Calculated properties

formula & symmetry & theory & result \\
\hline
Tm5In3 & P63/mcm & DFT-r2SCAN & unscreened free-carrier plasma energy ħω_p 1.86 eV; minimum unscreened plasma energy over polarizations 1.80 eV; energy of the lowest plasmon mode 12.84 eV; plasmonic quality factor −ε_1/ε_2 at 633 nm 0.11; solar-weighted absorptance of an optically thick sample 45 %; T_vis of a 10 nm film 30 % \\
GaCuPtPd & No. 216 & DFT-r2SCAN & unscreened free-carrier plasma energy ħω_p 6.96 eV; energy of the lowest plasmon mode 16.20 eV; plasmonic quality factor −ε_1/ε_2 at 633 nm 0.52; solar-weighted absorptance of an optically thick sample 33 %; T_vis of a 10 nm film 36 %; average interband ε₂ between 800 and 2500 nm 20 \\
Au₃Pt₂Ca & No. 191 & DFT-r2SCAN & unscreened free-carrier plasma energy ħω_p 5.19 eV; minimum unscreened plasma energy over polarizations 4.98 eV; plasmonic quality factor −ε_1/ε_2 at 633 nm 0.31; solar-weighted absorptance of an optically thick sample 39 %; T_vis of a 10 nm film 30 %; width of the hyperbolic frequency range 0.00 eV \\
Ru₂Sr₂As₂N & No. 12 & DFT-r2SCAN & unscreened free-carrier plasma energy ħω_p 2.71 eV; minimum unscreened plasma energy over polarizations 1.42 eV; energy of the lowest plasmon mode 15.44 eV; solar-weighted absorptance of an optically thick sample 52 %; T_vis of a 10 nm film 35 %; width of the hyperbolic frequency range 0.00 eV \\
GaIn₃ & No. 59 & DFT-r2SCAN & unscreened free-carrier plasma energy ħω_p 7.49 eV; minimum unscreened plasma energy over polarizations 6.59 eV; energy of the lowest plasmon mode 11.52 eV; plasmonic quality factor −ε_1/ε_2 at 633 nm 1.7; solar-weighted absorptance of an optically thick sample 14 %; T_vis of a 10 nm film 12 % \\
Ga₂AuMg₂ & No. 12 & DFT-r2SCAN & unscreened free-carrier plasma energy ħω_p 5.98 eV; minimum unscreened plasma energy over polarizations 4.84 eV; energy of the lowest plasmon mode 12.36 eV; plasmonic quality factor −ε_1/ε_2 at 633 nm 0.12; solar-weighted absorptance of an optically thick sample 29 %; T_vis of a 10 nm film 13 % \\
SnPt₂Rh₈ & No. 12 & DFT-r2SCAN & unscreened free-carrier plasma energy ħω_p 3.82 eV; minimum unscreened plasma energy over polarizations 3.38 eV; plasmonic quality factor −ε_1/ε_2 at 633 nm 0.98; solar-weighted absorptance of an optically thick sample 21 %; T_vis of a 10 nm film 14 %; width of the hyperbolic frequency range 0.00 eV \\
Ag2GaAl & R3m & DFT-r2SCAN & unscreened free-carrier plasma energy ħω_p 7.89 eV; minimum unscreened plasma energy over polarizations 7.28 eV; energy of the lowest plasmon mode 11.35 eV; plasmonic quality factor −ε_1/ε_2 at 633 nm 0.83; solar-weighted absorptance of an optically thick sample 21 %; T_vis of a 10 nm film 16 % \\